Simulation summary

- NaLi2BrI2 [I4/mmm, No. 139], at 2 GPa: r2SCAN change in volume -7.700 %